LaB6 (Pm-3m): theory against experiment

### Debye temperature
| source | value | notes |
|---|---|---|
| expt. | 438 K | calorimetric |
| expt. | 404 K | 298 K, from elastic constants |
| expt. | 885 K | - |
| expt. | 468 K | from resistivity below 300 K, all phonon modes considered |
| PET-OMat-S (machine-learned potential) | 769.8 K | calculated |
| SevenNet-l3i5 (machine-learned potential) | 648.1 K | calculated |
| r2SCAN+rVV10 | 821.1 K | calculated |
| DFT (r2SCAN) | 823 K | calculated |
| optB88-vdW | 788.7 K | calculated |
| DFT (LDA) | 821.9 K | calculated |
| AM05 | 803.3 K | calculated |
| MACE-MPA-0 (machine-learned potential) | 719.9 K | calculated |
| PET-MAD-S 1.6 (machine-learned potential) | 666.6 K | calculated |
| BLYP | 783 K | calculated |
| DFT (PBE) | 793.9 K | calculated |
| DFT (PBEsol) | 804.7 K | calculated |

### Formation energy
| source | value | notes |
|---|---|---|
| expt. | -400 kJ/mol, or -0.592 eV/atom | formation enthalpy, cubic hexaboride |
| expt. | -400.4 kJ/mol, or -0.5928 eV/atom | formation enthalpy, 298 K, solution calorimetry in Pt |
| PBE0 | -0.597 eV/atom | calculated |
| DFT (r2SCAN) | -0.628 eV/atom | calculated |
| RPBE | -0.553 eV/atom | calculated |
| PET-OMAD-S (machine-learned potential) | -0.391 eV/atom | calculated |
| hybrid DFT (HSE06) | -0.596 eV/atom | calculated |
| DFT (PBEsol) | -0.564 eV/atom | calculated |
| SevenNet-l3i5 (machine-learned potential) | -0.57 eV/atom | calculated |
| MACE-MPA-0 (machine-learned potential) | -0.581 eV/atom | calculated |
| DFT (PBE) | -0.561 eV/atom | calculated |
| revPBE+D3 | -0.59 eV/atom | calculated |
| r2SCAN+D4 | -0.641 eV/atom | calculated |
| SCAN | -0.601 eV/atom | calculated |
| DFT (LDA) | -0.567 eV/atom | calculated |
| vdW-DF2 | -0.554 eV/atom | calculated |

### Entropy at 300 K
| source | value | notes |
|---|---|---|
| expt. | 83 J/(mol K) | standard entropy, cubic |
| expt. | 83.16 J/(mol K) | standard entropy, 298 K |
| DFT (PBEsol) | 83.72 J/(K mol LaB6) | calculated |

### C11
| source | value | notes |
|---|---|---|
| expt. | 453 GPa | - |
| revPBE | 458 GPa | calculated |
| r2SCAN+rVV10 | 497.3 GPa | calculated |
| rev-vdW-DF2 | 477 GPa | calculated |
| optB88-vdW | 461.3 GPa | calculated |
| revPBE+D3 | 496 GPa | calculated |
| hybrid DFT (HSE06) | 497 GPa | calculated |
| DFT (PBEsol) | 489.5 GPa | calculated |
| DFT (PBE) | 472.4 GPa | calculated |
| r2SCAN0 | 506 GPa | calculated |
| vdW-DF2 | 437 GPa | calculated |
| revTPSS | 489 GPa | calculated |
| DFT (r2SCAN) | 493 GPa | calculated |
| LAK | 486 GPa | calculated |
| DFT (LDA) | 506.4 GPa | calculated |